Simulation summary

[DFT (r2SCAN)] N4 Ti1 V1 Zr1 [Cmc21]: conventional cell volume (28 atoms) = 282.0 Å³
[HSEsol] Mo1 Ta2 Zn1 [P4/mmm]: unit cell volume = 64.04 Å³, number of formula units Z = 1
[PET-MAD-S 1.6 (machine-learned potential)] B1 Ca1 Ru1 [P4/nmm]: unit cell volume (6 atoms) = 122.1 Å³
[GAM] Pb1 S5 Sr4 [I4/mmm]: conventional cell volume = 567.6 Å³, number of atoms in the cell = 20
[SG4] Ge2 P4 Ru1 Sn2 [P1]: cell volume = 175.8 Å³, number of formula units Z = 1
[MS-B86bl] Ba1 Hf2 O6 Pb1 [Imm2]: cell volume = 291.2 Å³, number of formula units Z = 2
[MACE-MPA-0 (machine-learned potential)] Al1 B1 N3 Sc1 [P3m1]: volume of the unit cell = 122.9 Å³, number of atoms in the cell = 12
[DFT (r2SCAN)] N6 Nb2 Pr3 [I4/mmm]: conventional cell volume = 328.5 Å³, number of atoms in the cell = 22
[PET-OMat-S (machine-learned potential)] C4 Fe3 Mn1 [Pmm2]: unit cell volume = 62.70 Å³, number of atoms in the cell = 8, volume per atom = 7.838 Å³
[DFT (r2SCAN)] manganese aluminum (MnAl) [R-3m]: unit cell volume (hexagonal axes, 78 atoms) = 1101 Å³, volume per atom = 14.11 Å³
[DFT (LDA)] As1 Cd1 Ge1 P1 Sn1 [P1]: unit cell volume (5 atoms) = 114.7 Å³
[r²SCAN+rVV10] silicon ditelluride (SiTe2) [I-43m]: cell volume V = 1500 Å³, number of formula units Z = 12
[optB88-vdW] In1 Mg2 Rh3 [Cmmm]: cell volume = 187.7 Å³, number of atoms in the cell = 12, volume per atom = 15.64 Å³
[DFT (r2SCAN)] C6 Cl1 Sr1 [P-3m1]: unit cell volume (16 atoms) = 232.6 Å³
[MACE-MPA-0 (machine-learned potential)] hafnium nitride (HfN) [P63/mmc]: unit cell volume = 47.90 Å³, number of formula units Z = 2, volume per atom = 11.98 Å³
[DFT (r2SCAN)] Ca1 Co2 P2 [I4/mmm]: unit cell volume = 140.4 Å³, number of formula units Z = 2, volume per atom = 14.04 Å³
[DFT (r2SCAN)] CdZn2InO4 [I-42m]: unit cell volume (Z = 2) = 225.1 Å³
[hybrid DFT (HSE06)] Ag3 K1 S2 [P-3m1]: unit-cell volume (6 atoms) = 178.6 Å³
[r²SCAN+rVV10] Ba2 H2 O1 [P-3m1]: cell volume = 100.3 Å³, number of formula units Z = 1
[r²SCAN+U+rVV10] F9 Mn2 Rb3 [R-3m]: unit cell volume (hexagonal axes, 42 atoms) = 619.9 Å³
[DFT (LDA)] AlB3P4 [P-6m2]: unit-cell volume (8 atoms) = 144.1 Å³
[rVV10] Nb3 S2 [I4/mmm]: volume of the unit cell = 182.6 Å³, number of atoms in the cell = 10
[DFT (r2SCAN)] Hg1 O4 Y2 [C2/m]: cell volume = 415.2 Å³, number of atoms in the cell = 28
[r²SCAN+D3(BJ)] hexagonal zinc indium sulfide [P63mc]: cell volume (Z = 2) = 317.5 Å³, volume per atom = 22.68 Å³
[PET-OMat-S (machine-learned potential)] rock-salt ZnO [Fm-3m]: unit cell volume (Z = 4) = 81.78 Å³
[PET-OMat-S (machine-learned potential)] Fe3 Sc1 Ta1 Ti1 [I4/mmm]: volume of the unit cell = 337.6 Å³, number of atoms in the cell = 24
[DFT-PBEsol] Ga3 Mo2 [P4/m]: unit-cell volume (10 atoms) = 149.4 Å³, volume per atom = 14.94 Å³
[DFT-PBEsol] Cu1 Ga1 Mg2 Se4 [Fmm2]: unit cell volume (32 atoms) = 758.2 Å³
[r²SCAN+SOC] C2 Hf1 Ti1 [Pmmn]: volume of the unit cell (8 atoms) = 90.74 Å³, volume per atom = 11.34 Å³
[DFT (r2SCAN)] Hf2 Ru6 Sc3 Zr1 [Immm]: cell volume V = 397.9 Å³, number of formula units Z = 2
[r²SCAN+rVV10] SrBr2 [P4/n]: unit cell volume (30 atoms) = 948.9 Å³
[DFT-PBEsol] C3 Mo2 Zr2 [R-3m]: volume of the unit cell (hexagonal axes) = 260.9 Å³, number of formula units Z = 3